DFT results

monoclinic Mg5CdO6 (space group C2/m, #12), holes | HSE06 with spin–orbit coupling | highest power factor over relaxation time (300 K): 7.0 ×10¹⁰ W/(m K² s) | highest power factor over relaxation time (600 K): 20 ×10¹⁰ W/(m K² s) | highest power factor over relaxation time (900 K): 33 ×10¹⁰ W/(m K² s)